Q: What does r²SCAN with HSE06 band edges give for the Zn_Be defect in ZnBeSi2As4 in I-4, no. 82 (in the growth that favours it most)?
A: The defect formation enthalpy with the Fermi energy at midgap is 0.03 eV.

Q: What does r²SCAN with HSE06 band edges give for the Be_Al defect in α-Al2O3 in R-3c, no. 167 (in the growth that favours it most)?
A: The defect formation enthalpy with the Fermi energy at midgap is 0.34 eV.

Task: estimate the r²SCAN with HSE06 band edges result for the Va_N defect in YSi3N5 in P212121, no. 19 (site 4a at 0.18 0.7 0.7, in the growth that favours it most) (remark: further charges may be stable).
Answer: defect formation enthalpy with the Fermi energy at midgap 1.26 eV

Task: estimate the r²SCAN+rVV10 with HSE06 band edges result for the Va_Ge defect in K2GeSe3 in P-1, no. 2 (in the growth that favours it most).
Answer: defect formation enthalpy with the Fermi energy at midgap 1.03 eV

Q: What does r²SCAN with HSE06 band edges give for the Va_Zr defect in scheelite-type ZrSiO4 (in the growth that favours it most)?
A: The defect formation enthalpy with the Fermi energy at midgap is 3.89 eV.

Q: What does r²SCAN with HSE06 band edges give for the Li_Zn defect in GaZnCuSe3 in Cm, no. 8 (in the growth that favours it most)?
A: The defect formation enthalpy with the Fermi energy at midgap is -0.03 eV.

Q: What does r²SCAN with HSE06 band edges give for the Li_i defect in cerussite (PbCO3) (in the growth that favours it most) (remark: further charges may be stable)?
A: The defect formation enthalpy with the Fermi energy at midgap is 0.29 eV.

Task: estimate the r²SCAN with HSE06 band edges result for the Ca_Sr defect in ordered Sr0.2Ca0.8O in C2/m, no. 12 (in the growth that favours it most) (remark: Its formation energy is below zero at every Fermi level, so either the crystal takes up this defect in bulk, or a competing phase that would limit it isn't listed).
Answer: defect formation enthalpy with the Fermi energy at midgap -0.13 eV